Calculated properties

r2SCAN, from the optical spectrum gives SrY₂B₁₅H₂ (I4/mmm) an intraband plasma energy ħω_p of 3.95 eV.
r2SCAN+rVV10, from the optical spectrum gives HfSn₃S₆ (R3m) an intraband plasma energy ħω_p of 2.98 eV.
r2SCAN, from the optical spectrum gives Rh₃Bi₂S₂ (I2₁3) an intraband plasma energy ħω_p of 2.47 eV.
r2SCAN, from the optical spectrum gives Co₄GaGe₃ (R3) an intraband plasma energy ħω_p of 2.73 eV.
r2SCAN, from the optical spectrum predicts that ZrTi2O (Cmmm) has an intraband plasma energy ħω_p of 3.64 eV.
r2SCAN+rVV10, from the optical spectrum gives Tc2N (P63/mmc) an intraband plasma energy ħω_p of 5.41 eV.
r2SCAN+rVV10, from the optical spectrum predicts that SrHfSb₂ (R3̄m) has an intraband plasma energy ħω_p of 2.34 eV.
r2SCAN, from the optical spectrum predicts that YPt₅Al₂ (I4/mmm) has an intraband plasma energy ħω_p of 4.14 eV.
r2SCAN, from the optical spectrum predicts that ScHfZr₄Ge₄ (P4/m) has an intraband plasma energy ħω_p of 2.60 eV.
r2SCAN, from the optical spectrum gives BaAg₃Se₃ (Cmcm) an intraband plasma energy ħω_p of 2.26 eV.
r2SCAN, from the optical spectrum gives Li₂B (Cmcm) an intraband plasma energy ħω_p of 3.78 eV.
r2SCAN, from the optical spectrum predicts that BaLaC4 (I41/amd) has an intraband plasma energy ħω_p of 3.30 eV.